Calculated properties

crystal; symmetry; functional; remark; longest distance from Mn to its first shell of neighbours [Å]
MnFe; Cmmm; DFT (PBEsol); doubtful; 2.475